{"compound": "Cu3OF5", "space_group": "P-1, triclinic", "method": "HSE", "calculated smallest direct band-gap energy Eg,dir [eV]": 1.49}
{"compound": "Ba2BN2F", "space_group": "Pnma, orthorhombic", "system": "nitrogen antisite on the boron site, in the growth limit that most favours this defect", "method": "r2SCAN with HSE06 band edges", "remark": "further charges may be stable", "defect formation energy E^f for a mid-gap Fermi level [eV]": 1.27}
{"compound": "Mo3Cr3C", "space_group": "Fd-3m", "method": "r²SCAN", "magnetization [T]": 0.12, "Fermi-level spin polarization [%]": 42}
{"compound": "Mg4HfN4", "space_group": "P-1", "method": "r²SCAN", "magnetic moment per atom [Bohr magnetons per atom]": 0.0}
{"compound": "(110)-oriented K3ZnH5 surface", "space_group": "I4/mcm, tetragonal", "system": "outermost layer K, subsurface 2 H, from the bulk band edges", "method": "r²SCAN", "surface EA [eV]": -0.4}
{"compound": "RbAlTe2", "space_group": "I4/mcm", "method": "r2SCAN+rVV10", "in-plane electron effective mass m*ab [m0]": 0.39, "effective mass of electrons along the crystallographic c axis [m0]": 0.36}
{"compound": "Ti3Au4Al2", "space_group": "P-3m1, trigonal", "method": "r²SCAN", "optical dielectric constant (real part, 633 nm)": 1.3, "imaginary part of the dielectric constant at a wavelength of 633 nm": 21}
{"compound": "Bi12SnO20", "space_group": "I23, cubic", "system": "119Sn Mössbauer spectrum", "method": "r²SCAN", "δ(Sn) relative to CaSnO3 or SnO2 [mm/s]": 0.58, "tin quadrupole splitting Δ [mm/s]": 0.00}
{"compound": "LaRuPF", "space_group": "P4/nmm, tetragonal", "method": "r²SCAN", "G-modulus [GPa]": 68.7, "Young's modulus E [GPa]": 175, "transverse contraction ratio": 0.28, "density [g/cm³]": 7.04, "bulk modulus of elasticity [GPa]": 128, "universal anisotropy": 0.52}
{"compound": "Ca2Pd2Si", "space_group": "Immm, orthorhombic", "method": "r²SCAN", "elastic constant C11 [GPa]": 155, "elastic constant C12 [GPa]": 67.0, "elastic constant C13 [GPa]": 45.1, "elastic constant C22 [GPa]": 152, "elastic constant C23 [GPa]": 29.4, "elastic constant C33 [GPa]": 111}
{"compound": "CaMoO3", "space_group": "P21/c", "system": "(100) surface, ending in CaO over O, from the bulk band edges", "method": "HSE", "E_vac − E_VBM [eV]": 2.7}
{"compound": "RbK2GeF8", "space_group": "P2/m, monoclinic", "method": "r²SCAN", "germanium 4p occupation number per atom": 0.7, "normalized first moment of the occupied Ge 4p projected density of states about the VBM [eV]": -3.60, "fluorine 2p occupation number per atom": 5.6, "normalized first moment of the occupied F 2p projected density of states about the VBM [eV]": -1.38}
{"compound": "NaLi2Se9", "space_group": "Imm2, orthorhombic", "method": "MACE-MPA-0 (machine-learned potential)", "wavenumber of the lowest-lying optical phonon at the Brillouin zone centre (negative if imaginary) [cm⁻¹]": -31.87}
{"compound": "In4Ga2As3Sb3", "space_group": "P3m1, trigonal", "system": "+0.5% uniaxial deformation along [1-100]", "method": "GGA-PBEsol", "elastic strain energy [meV/atom]": 0.151, "uniaxial stress σ (positive in tension) [GPa]": 0.328}
{"compound": "PtAu2Zn3", "space_group": "P4/mmm, tetragonal", "system": "constrained to the NiAu2Zn3 lattice", "method": "SevenNet-0 (machine-learned potential)", "remark": "without LO-TO splitting", "ω_max(Γ) [cm⁻¹]": 198}
{"compound": "YNiGe2", "space_group": "Cmcm, orthorhombic", "method": "r²SCAN", "average phonon frequency of the Y atoms [cm⁻¹]": 128, "average phonon frequency of the Ni atoms [cm⁻¹]": 196, "average phonon frequency of the Ge atoms [cm⁻¹]": 168}
{"compound": "CaBiSe2F", "space_group": "P4/nmm, tetragonal", "method": "GGA-PBEsol", "E_form [eV per atom]": -1.7}
{"compound": "scandium(III) sulfide", "space_group": "P-1, triclinic", "system": "hydrogen at an interstitial site", "method": "r2SCAN with HSE06 band edges", "transition level ε(1+/1-) measured from the VBM [eV]": 1.83, "transition level ε(1+/1-) measured down from the CBM [eV]": 0.40}
{"compound": "Fe5Co6Ga", "space_group": "Cmmm, orthorhombic", "system": "applied [001]–[010] shear of +2.25%", "method": "HSEsol", "calculated band-gap energy [eV]": 0.0}
{"compound": "Na2GeTeO6", "space_group": "P-31c, trigonal", "system": "holes", "method": "r2SCAN + SOC", "remark": "The holes are so heavy that they may hop rather than move in bands, which the calculation assumes", "maximum PF/τ at 300 K [×10¹⁰ W/(m K² s)]": 9.6, "maximum PF/τ at 600 K [×10¹⁰ W/(m K² s)]": 9.4, "maximum PF/τ at 900 K [×10¹⁰ W/(m K² s)]": 9.4}
{"compound": "K2(HCO3)F·H2O", "space_group": "P21/m, monoclinic", "system": "electrons", "method": "HSE06 + SOC", "thermoelectric power at 600 K and a carrier density of 1e+18 cm⁻³ [uV/K]": -518, "thermoelectric power at 600 K and a carrier density of 1e+19 cm⁻³ [uV/K]": -322, "thermoelectric power at 600 K and a carrier density of 1e+20 cm⁻³ [uV/K]": -143}
{"compound": "AgCu3", "space_group": "C2/m, monoclinic", "system": "under biaxial strain of +2.4% in the (001) plane", "method": "GGA-PBEsol", "DOS near EF (about ±0.2 eV) [states/eV per atom]": 0.311, "mean Fermi velocity ⟨vF⟩ [10⁵ m/s]": 9.819, "elastic strain energy [meV/atom]": 4.806, "mean in-plane normal stress in the tension-positive convention [GPa]": 2.246}
{"compound": "CuMg(SO4)2", "space_group": "P21/c, monoclinic", "system": "300 K", "method": "r²SCAN", "lattice thermal conductivity [W m⁻¹ K⁻¹]": 4.2, "phonon thermal conductivity of the isotopically pure crystal [W m⁻¹ K⁻¹]": 4.2, "κL at 100 nm grain size [W m⁻¹ K⁻¹]": 3.1, "phonon thermal diffusivity [mm²/s]": 1.8, "heat capacity at constant volume (Cv) [MJ/(m³ K)]": 2.30, "mode-heat-capacity-weighted average anharmonic linewidth as a percentage of frequency": 1.9}
{"compound": "NiSi(BO3)2", "space_group": "R-3, rhombohedral", "system": "600 K", "method": "r2SCAN+U", "frequency below which phonons contribute 50% of κL in 100 nm grains [cm⁻¹]": 156, "frequency below which phonons contribute 90% of κL in 100 nm grains [cm⁻¹]": 442}
{"compound": "MgS2O7", "space_group": "P-1", "method": "r²SCAN", "nearest-neighbour S–O distance [Å]": 1.44, "nearest-neighbour Mg–O distance [Å]": 2.04}
{"compound": "ZrNiSb", "space_group": "P63mc, hexagonal", "system": "constrained to the TiNiSb lattice", "method": "PBEsol+DMFT", "calculated band-gap energy [eV]": 0.0}
{"compound": "La4PtS7", "space_group": "C2/m, monoclinic", "method": "r²SCAN", "abs. cross section per particle volume (small sphere in water, 400–700 nm) [μm²/μm³]": 3.2, "abs. cross section per particle volume (small sphere in water, 700–1350 nm) [μm²/μm³]": 7.1}
{"compound": "PdVS2", "space_group": "R-3m, rhombohedral", "method": "r²SCAN", "Bader partial charge averaged over Pd sites [e]": 0.16, "Bader partial charge averaged over V sites [e]": 1.48, "Bader partial charge averaged over S sites [e]": -0.82}
{"compound": "Mg2AgBi", "space_group": "P4/mmm, tetragonal", "method": "r²SCAN", "E_form [eV per atom]": -0.1}
{"compound": "ZrPtSi2", "space_group": "Cmcm, orthorhombic", "method": "r²SCAN", "Vzz(Zr) [×10²¹ V/m²]": 3.12, "EFG asymmetry parameter η at the Zr site": 0.82, "Zr quadrupolar coupling magnitude [MHz]": 13.3, "Zr NQR frequency ν_NQR (highest line) [MHz]": 3.61}
{"compound": "LiSr2TaN3F", "space_group": "Pbca, orthorhombic", "method": "r²SCAN", "average QTAIM atomic volume of Li [Å3]": 3.1, "average QTAIM atomic volume of Sr [Å3]": 17.2, "average QTAIM atomic volume of Ta [Å3]": 12.5, "average QTAIM atomic volume of N [Å3]": 18.6, "average QTAIM atomic volume of F [Å3]": 14.3}
{"compound": "Sc6AsSe2S3", "space_group": "C2/m", "method": "r²SCAN", "R at λ = 450 nm [%]": 19, "R at λ = 550 nm [%]": 22, "R at λ = 633 nm [%]": 45, "R at λ = 650 nm [%]": 49}